compound, symmetry, method, remark, net magnetic moment [μB per formula unit]
GaAlN2, No. 33, DFT-r2SCAN, -, 0.00
MnBiO, No. 166, DFT-r2SCAN, another spin order may be lower, 4.00